Simulation summary

crystal & symmetry & theory & remark & result \\
\hline
tetragonal AgGa5S8 & P-42m & r2SCAN+rVV10 & - & net moment 0.00 μB/formula unit \\
tetragonal HeO2Si & I-42d & PBE0 & - & total spin moment per formula unit 0.00 μB \\
trigonal Cr4Se8Zr & P-3m1 & HSE06 & another spin order may be lower & net magnetic moment 11.77 μB per formula unit \\
rhombohedral N2NaNb & R3 & r2SCAN & - & total magnetic moment 0.00 μB per formula unit \\
DyMn2Ge2 & I4/mmm & r2SCAN & 4f moments left out & total magnetic moment per formula unit 0.00 μB \\
BaLaSbO & P4/nmm & r2SCAN+rVV10 & - & total magnetic moment per formula unit 0.00 μB \\
monoclinic Ba2S5ZnZr & Cm & r2SCAN & - & net moment 0.00 μB/formula unit \\
tetragonal BiCa2N3Sr & I-42m & r2SCAN & - & net moment per formula unit 0.00 μB \\
trigonal BiCl6SrTl & P3 & r2SCAN+rVV10 & - & magnetic moment per formula unit 0.00 μB \\
monoclinic Ca2Cl6Ru & C2/m & r2SCAN & - & magnetic moment per formula unit 0.00 μB \\
orthorhombic ClCr2N & Pna2_1 & r2SCAN & - & magnetic moment per formula unit 8.0 μB \\
tetragonal AsO8V3 & P-42_1m & r2SCAN+U & - & total spin moment per formula unit 0.90 μB \\
tetragonal FePd5V2 & I4/mmm & WC & another spin order may be lower & magnetic moment 3.72 μB/formula unit \\
tetragonal Ba2O4Ti & I4/mmm & r2SCAN & - & total magnetic moment per formula unit 0.00 μ_B \\
orthorhombic As2Ba2Mn & Ibam & r2SCAN+rVV10 & - & magnetic moment 0.00 μB per formula unit \\
triclinic BaGa2S6Si & P1 & r2SCAN+rVV10 & - & total magnetic moment 0.00 μB/formula unit \\
Eu3Fe5O12 garnet & - & PBE & - & total magnetic moment 13.06 μB/formula unit \\
La7Ti8Sb8O45(TeO3) & P1 & HSE06 & the magnetic order is undecided & total spin moment per formula unit 1.00 μB \\
orthorhombic PaS3Sr & Pnma & r2SCAN & - & total spin moment 0.00 μB/formula unit \\
orthorhombic C3H8MnN2O6 & Pna2_1 & r2SCAN+U+rVV10 & - & net moment per formula unit 0.00 μB \\
rhombohedral As2Mg5Si & R-3m & r2SCAN & - & net magnetic moment 0.00 μB per formula unit \\
monoclinic C4Na3Pd2Rb & P2_1/m & r2SCAN+rVV10 & - & magnetic moment per formula unit 0.00 μB \\
trigonal Mg2O9Sc2Sn2 & P-3 & HSE06 & - & total spin moment 0.00 μB/formula unit \\
orthorhombic AgBaTe3Y & Cmcm & r2SCAN+rVV10 & - & total spin moment per formula unit 0.00 μB \\
triclinic PS4Y & P-1 & r2SCAN+rVV10 & - & total magnetic moment per formula unit 0.00 μ_B \\
tetragonal CoO6Sr2V & P4/mmm & LDA & another spin order may be lower & net magnetic moment 1.84 μB/formula unit \\
triclinic F6GeRh & P-1 & HSE06 & the magnetic order is undecided & net moment 1.00 μB/formula unit \\
monoclinic Mn4O8Zn & Cm & r2SCAN+U & - & total spin moment per formula unit 0.00 μB \\
RbBeCl3 & C2/m & r2SCAN+rVV10 & - & net magnetic moment 0.00 μB per formula unit \\
orthorhombic Fe3Ga & Immm & r2SCAN & - & total spin moment 7.67 μB per formula unit \\
tetragonal CrO4Ta & I4_1md & r2SCAN+rVV10 & - & magnetic moment 0.00 μB/formula unit \\
orthorhombic LiZn5 & Cmmm & r2SCAN & - & magnetic moment per formula unit 0.00 μB \\